DFT results

r2SCAN gives ScZr11 in P6/mmm, No. 191 a conventional cell volume (12 atoms) of 280.7 Å³.